Computed values

r2SCAN meta-GGA run on Sc4Zr in I4/m finished: conventional cell volume (Z = 2) = 244.6 Å³
r2SCAN meta-GGA run on PtInSn in F-43m finished: conventional cell volume = 265.7 Å³, number of atoms in the cell = 12
PBE0 run on Ba4Ga4SnSe12 in P-42_1c finished: conventional cell volume = 1243 Å³, number of formula units Z = 2, volume per atom = 29.60 Å³
rigid-ion Morse (force field) run on Ca2SrO3 in P-3m1 finished: conventional cell volume = 87.86 Å³, number of atoms in the cell = 6